r2SCAN meta-GGA predicts that AgSeF6 (Fm-3m) has a plasma energy of 2.67 eV, an RMS Fermi velocity of 5.59 ×10⁵ m/s and a ρ0 × λ of 38.5 ×10⁻¹⁶ Ω m².
r2SCAN meta-GGA gives Hf2ZrGe2 (P4/mbm) a V/N of 19.0 A^3/atom.
r2SCAN meta-GGA gives the strontium molybdenum oxide Sr5Mo3O12 (P21/c) a formation energy from the elements of -2.68 eV per atom.
r²SCAN and r²SCAN+rVV10 gives Cs2TeO3 (P321) a static k value of 7.5.